First-principles data

DFT (r2SCAN) run on orthorhombic Ca11Pd4Ag9 in Cmmm, #65 finished: convex hull distance ΔE_hull = 29 meV atom⁻¹, E_coh per atom = 3.12 eV/atom, DOS at the Fermi level = 0.39 per eV per atom, γ_band = 22.3 mJ/(mol K²), ρ = 5.34 g/cm³
r2SCAN+rVV10 run on monoclinic RbTlPSe4 in P2_1/m, #11 finished: convex hull distance ΔE_hull = 97 meV atom⁻¹, E_coh per atom = 3.00 eV/atom, DOS at the Fermi level = 0.56 per eV per atom, γ_band = 9.24 mJ/(mol K²), ρ = 5.06 g/cm³, ΔEf with SOC = -0.476 eV/atom
DFT (r2SCAN) run on monoclinic Fr4Pa3Si4O17 in C2/m, #12 finished: convex hull distance ΔE_hull = 0.0 meV atom⁻¹, DOS at the Fermi level = 0.38 per eV per atom, γ_band = 25.2 mJ/(mol K²), ρ = 6.35 g/cm³, ΔEf with SOC = -3.171 eV/atom
DFT (r2SCAN) run on tetragonal PbPdF4 in I4/mcm, #140 finished: S_vib at 50 K = 25.2 J/(mol K), S_vib at 100 K = 68.4 J/(mol K), S_vib at 200 K = 138.0 J/(mol K), S_vib at 298 K = 188.4 J/(mol K), S_vib at 600 K = 286.2 J/(mol K), S_vib at 1000 K = 361.2 J/(mol K)
r2SCAN+rVV10 run on Te49Se39Sb12 glass (remark: a learned potential made the glass) finished: S_vib(300 K) = 5.86 k_B per atom, ZPE = 18.9 meV atom⁻¹
DFT (r2SCAN) run on RbNb2PS10 in Pc finished: heat capacity Cv at 50 K = 81 J/(mol K), heat capacity Cv at 100 K = 162 J/(mol K), heat capacity Cv at 200 K = 259 J/(mol K), heat capacity Cv at 298 K = 300 J/(mol K), heat capacity Cv at 600 K = 335 J/(mol K), heat capacity Cv at 1000 K = 344 J/(mol K)
r2SCAN+rVV10 run on triclinic CuC6H8O4·2H2O in P-1, #2 finished: S_vib at 50 K = 25 J/(mol K), S_vib at 100 K = 72 J/(mol K), S_vib at 200 K = 170 J/(mol K), S_vib at 298 K = 252 J/(mol K), S_vib at 600 K = 470 J/(mol K), S_vib at 1000 K = 692 J/(mol K)
r2SCAN+U run on MgNiPt2O6 in Cmmm finished: heat capacity Cv at 50 K = 19 J/(mol K), heat capacity Cv at 100 K = 60 J/(mol K), heat capacity Cv at 200 K = 131 J/(mol K), heat capacity Cv at 298 K = 176 J/(mol K), heat capacity Cv at 600 K = 226 J/(mol K), heat capacity Cv at 1000 K = 240 J/(mol K)
DFT (r2SCAN) run on Pt4Cu3B3 in I-43d finished: convex hull distance ΔE_hull = 3 meV atom⁻¹, E_coh per atom = 5.50 eV/atom, DOS at the Fermi level = 0.53 per eV per atom, γ_band = 12.4 mJ/(mol K²), ρ = 14.15 g/cm³, ΔEf with SOC = -0.188 eV/atom
DFT (r2SCAN) run on tetragonal CaPtSi3 in I4mm, #107 finished: convex hull distance ΔE_hull = 12 meV atom⁻¹, E_coh per atom = 5.04 eV/atom, DOS at the Fermi level = 0.27 per eV per atom, γ_band = 3.20 mJ/(mol K²), ρ = 6.03 g/cm³, ΔEf with SOC = -0.681 eV/atom
r2SCAN, harmonic run on tetragonal Ba2NbO4 in P4/mmm, #123 finished: edge wavenumber ratio ν_high/ν_low for the first gap in the r2SCAN lattice vibration spectrum (1 in the absence of a gap) = 1.02, zero-point energy (r2SCAN) = 49.7 meV atom⁻¹, phonon entropy at 298 K calculated with r2SCAN = 182.0 J/(mol K)
DFT (r2SCAN) run on trigonal InHfSbO6 in P-31c, #163 finished: heat capacity Cv at 50 K = 26.1 J/(mol K), heat capacity Cv at 100 K = 66.6 J/(mol K), heat capacity Cv at 200 K = 131.4 J/(mol K), heat capacity Cv at 298 K = 169.2 J/(mol K), heat capacity Cv at 600 K = 207.0 J/(mol K), heat capacity Cv at 1000 K = 217.8 J/(mol K)
r2SCAN+rVV10, quasi-harmonic to first order, at constant pressure, with the electrons' part, if any run on rhombohedral In7Te10 in R32, #155 finished: CP (r²SCAN, T = 300 K) = 415 J/(mol K)
DFT (r2SCAN) run on monoclinic PrEr3S6 in P2_1/m, #11 finished: S_vib at 50 K = 34 J/(mol K), S_vib at 100 K = 106 J/(mol K), S_vib at 200 K = 231 J/(mol K), S_vib at 298 K = 320 J/(mol K), S_vib at 600 K = 487 J/(mol K), S_vib at 1000 K = 613 J/(mol K)
r2SCAN+rVV10 run on CmBr2Cl6 in P-1 finished: convex hull distance ΔE_hull = 148 meV atom⁻¹, E_coh per atom = 2.77 eV/atom, DOS at the Fermi level = 0.53 per eV per atom, γ_band = 1.50 ×10⁻⁴ k_B/K per atom, ρ = 3.80 g/cm³, total moment μ_tot = 6.04 μB per formula unit
DFT (r2SCAN) run on monoclinic Sc4N in C2/c, #15 finished: convex hull distance ΔE_hull = 99 meV atom⁻¹, E_coh per atom = 4.96 eV/atom, DOS at the Fermi level = 0.84 per eV per atom, γ_band = 9.90 mJ/(mol K²), ρ = 3.25 g/cm³
DFT (r2SCAN) run on rhombohedral Rh2PdSn4 in R-3m, #166 finished: convex hull distance ΔE_hull = 44 meV atom⁻¹, E_coh per atom = 4.43 eV/atom, DOS at the Fermi level = 0.38 per eV per atom, γ_band = 6.30 mJ/(mol K²), ρ = 9.17 g/cm³, ΔEf with SOC = -0.418 eV/atom
DFT (r2SCAN) run on ceria (ceric oxide) (CeO2) in Fm-3m, #225 finished: heat capacity Cv at 50 K = 9.0 J/(mol K), heat capacity Cv at 100 K = 27.0 J/(mol K), heat capacity Cv at 200 K = 51.3 J/(mol K), heat capacity Cv at 298 K = 61.8 J/(mol K), heat capacity Cv at 600 K = 71.1 J/(mol K), heat capacity Cv at 1000 K = 73.5 J/(mol K); vs measured: heat capacity = 63.23 J/(mol K) (298 K)
DFT (r2SCAN) run on tetragonal SrOs2P2 in I4/mmm, #139 finished: convex hull distance ΔE_hull = 0.0 meV atom⁻¹, E_coh per atom = 5.72 eV/atom, DOS at the Fermi level = 0.35 per eV per atom, γ_band = 4.10 mJ/(mol K²), ρ = 9.41 g/cm³, ΔEf with SOC = -0.730 eV/atom
DFT (r2SCAN) run on NiAu2Zn in Fm-3m finished: convex hull distance ΔE_hull = 55 meV atom⁻¹, E_coh per atom = 3.33 eV/atom, DOS at the Fermi level = 0.44 per eV per atom, γ_band = 4.12 mJ/(mol K²), ρ = 14.69 g/cm³, ΔEf with SOC = -0.101 eV/atom
DFT (r2SCAN) run on chalcopyrite BeSnP2 finished: S_vib at 50 K = 7.2 J/(mol K), S_vib at 100 K = 24.0 J/(mol K), S_vib at 200 K = 59.6 J/(mol K), S_vib at 298 K = 89.6 J/(mol K), S_vib at 600 K = 151.6 J/(mol K), S_vib at 1000 K = 200.8 J/(mol K)
r2SCAN+rVV10 run on KLaTe2 in R-3m finished: S_vib at 50 K = 32.8 J/(mol K), S_vib at 100 K = 82.4 J/(mol K), S_vib at 200 K = 145.2 J/(mol K), S_vib at 298 K = 184.0 J/(mol K), S_vib at 600 K = 253.2 J/(mol K), S_vib at 1000 K = 304.0 J/(mol K)
DFT (r2SCAN) run on rhombohedral Ti5C4N in R-3m, #166 finished: convex hull distance ΔE_hull = 8 meV atom⁻¹, E_coh per atom = 7.06 eV/atom, DOS at the Fermi level = 0.20 per eV per atom, γ_band = 4.6 mJ/(mol K²), ρ = 5.00 g/cm³
r2SCAN+rVV10 run on rhombohedral Tl6ReCl12 in R-3, #148 finished: convex hull distance ΔE_hull = 134 meV atom⁻¹, E_coh per atom = 3.01 eV/atom, DOS at the Fermi level = 0.44 per eV per atom, γ_band = 19.8 mJ/(mol K²), ρ = 5.51 g/cm³, ΔEf with SOC = -0.965 eV/atom